Calculated properties

Formula  Space group  Method  Remark  Enthalpy of formation [eV atom⁻¹]  experiment
Ba3RhAs3  P63/mmc  DFT-r2SCAN  -  -0.85  -
Ti₃NbZn₈  P3m1, #156  DFT-r2SCAN  -  -0.25  -
Pt2Mo-type MoNi₂  -  OFR2  -  -0.09  -
CrAg₇  Fm-3m, #225  DFT-r2SCAN  -  0.09  -
NbPt₃  P2₁/m, #11  DFT-r2SCAN  -  -0.73  -
Ag₅ZnGa₈  I-4, #82  DFT-r2SCAN  -  0.09  -
InGaBAlP₄  Pm, #6  PET-OMat-S (machine-learned potential)  -  -0.20  -
CaInGe  C2/m, #12  DFT-r2SCAN  -  -0.52  -
CaNb₄Se₈  C2/m, #12  DFT-r2SCAN  -  -1.17  -
BiCoSeO₆  P-31c, #163  r2SCAN+U  -  -1.09  -
matlockite-type barium hydride bromide  -  DFT-r2SCAN  -  -1.67  -
spodumene (LiAlSi₂O₆)  -  HSEsol  -  -2.99  formation enthalpy -3053.5 kJ/mol (α-spodumene, 298.15 K)
Cu₃ZrS₄  Amm2, #38  DFT-r2SCAN  -  -0.81  -
thortveitite-type Sc2Ge2O7  C2/m  LAK  doubtful: it includes the strain energy of another functional's geometry  -2.82  -
Al₃NbMo₄  P4/mmm, #123  PET-OMat-S (machine-learned potential)  -  -0.04  -
MgAl2VO6  P1  r2SCAN+U  -  -3.02  -